First-principles data

Q: What does GFN1-xTB (tight binding) give for In₂AlP₂As in I4̄m2, #119?
A: The B0 is 66 GPa.

Task: estimate the r2SCAN, of the electrons alone, at long wavelengths result for LaMgNSe in P3m1, #156.
Answer: optical refractive index 2.424 and double refraction 0.184

Task: estimate the HSE06 result for lithium orthoantimonate (Li₃SbO₄) in Cmmm, #65.
Answer: calculated minimum direct energy gap 4.27 eV

Task: estimate the PBE result for Hf2TiO6 in C2/c.
Answer: ρ_calc 7.87 g cm⁻³, decomposition energy ΔEd (compound minus competing phases) 46 meV/atom and cohesive energy 7.37 eV atom⁻¹

Task: estimate the PBEsol result for ordered In₀.₅Ga₀.₅N in P3m1, #156 (-2% biaxial strain in the (0001) plane).
Answer: strain perpendicular to the (0001) plane 1.204 %

Task: estimate the r2SCAN result for D022 TaNi3 in I4/mmm.
Answer: room-temperature resistivity 9.6 μΩ·cm

Task: estimate the VASP (PBEsol with hybrid band edges) result for zinc-doped GaP with a dopant concentration of 10^19 cm⁻³, annealed at 475 °C after growth at 900 °C, an anion share of 0.33 and a hydrogen partial pressure of 10^−1 bar.
Answer: log10 of the hole concentration in cm⁻³ 18.93, log10 dopant solubility [cm^-3] 19.48 and supersaturation of the dopant -0.115 eV

Q: What does HSE06 give for PbMgGe₂O₆ in C2/c, #15?
A: The calculated band-gap energy is 4.54 eV.

Q: What does r2SCAN+rVV10 give for tin selenohypodiphosphate (Sn₂P₂Se₆) in P2₁/c, #14?
A: The ρ_calc is 4.97 g cm⁻³, the decomposition energy ΔEd (compound minus competing phases) is 12 meV/atom and the cohesive energy is 3.32 eV atom⁻¹.
Experiment gives Sn2P2Se6 (P21/c) a density of 5.056 g/cm³ (single crystal, calculated from X-ray cell).

Q: What does r2SCAN, static, by perturbation theory give for NaLiNb₂O₆ in R3, #146?
A: The static Kurtz–Perry effective NLO coefficient dKP is 14.10 pm/V and the static SHG d_max (parallel polarizations) is 21.45 pm/V.

Task: estimate the r2SCAN result for Heusler ScPt₂In.
Answer: mean interband contribution to Im ε between 800 and 2500 nm 38.1, mean absorption cross section per unit volume of a small sphere in water at wavelengths from 700 to 1350 nm 2.9 μm² per μm³ and mean absorption cross section per unit volume of a small sphere in water at wavelengths from 400 to 700 nm 28.3 μm² per μm³

Q: What does r2SCAN give for Li₃TiCl₆ in P4/nmm, #129?
A: The ρ_calc is 2.32 g cm⁻³ and the cohesive energy is 3.67 eV atom⁻¹.